Computed values

orthorhombic CoFeS3 (space group No. 36) was studied in DFT-r2SCAN, where its nearest neighbours (Co–S) equals 2.19 Å and its nearest neighbours (Fe–S) equals 2.23 Å.